DFT results

In the lab, ZrPt3 (P63/mmc) shows a formation enthalpy of -552 kJ/mol (298 K). When L12 ZrPt₃ is calculated with r2SCAN meta-GGA, the formation energy from the elements is -1.10 eV/atom.